Computed values

Calculations on NiPtSe4 in P2/m with r2SCAN+rVV10 yield a saturation magnetization of 0.023 T and a spin polarisation at the Fermi level of 45 %.
Calculations on Ag2BaS2SeSr in Cm (at 2 GPa) with DFT-HSE06 yield a computed bandgap of 1.9 eV.
Calculations on Ru3Si5Y2 in P4/mnc with DFT-r2SCAN yield a 4d-projected local density of states at the Fermi level per eV per yttrium atom of 0.28, a 4d-projected local density of states at the Fermi level per eV per ruthenium atom of 0.33 and a 3p-projected local density of states at the Fermi level per eV per silicon atom of 0.13.
With DFT-r2SCAN, we obtain for Ti4CN in P21/c an imaginary part of the dielectric constant due to interband transitions at 0.5 eV of 27, an imaginary part of the dielectric constant due to interband transitions at 0.75 eV of 23, an imaginary part of the dielectric constant due to interband transitions at 1 eV of 21, an imaginary part of the dielectric constant due to interband transitions at 1.25 eV of 22, an imaginary part of the dielectric constant due to interband transitions at 1.5 eV of 19 and an imaginary part of the dielectric constant due to interband transitions at 2 eV of 17.
Calculations on La2NiO6Zn in C2/m with DFT-HSE06 yield a clamped-ion dielectric permittivity ε(∞) of 6.53, an index of refraction of 2.56, an optical birefringence of 0.043, a R (below Eg) of 0.191 and an electronic polarisability of 17.8 Å³ per formula unit.
Calculations on the (0001) surface plane of rhombohedral La2Ni7 (terminated by a half layer of Ni, with La beneath) with DFT-r2SCAN yield an E_surf of 1.1 J m⁻².
Calculations on WCuNi2 in I-4m2 with DFT-PBEsol yield a mean atomic volume of 12 Å³/atom.
With revPBE+D3, we obtain for pyrite-type manganese ditelluride (remark: D3 may have made this false; in its own antiferromagnetic order) a magnetic moment of 0.0 Bohr magnetons per atom.